{"formula": "Ir1 Sr1 Zn1 (112)", "sg": "Cmcm, #63", "xc": "DFT-r2SCAN", "γ_surf [J m⁻²]": 0.85}
{"formula": "Ga1 Mg3 Pt2", "sg": "Ibam, #72", "xc": "DFT-r2SCAN", "DOS at EF with SOC [per eV per atom]": 0.39}